r²SCAN gives Cm4VO4Se4 (C2/m) a total magnetic moment of 0.00 μB per formula unit.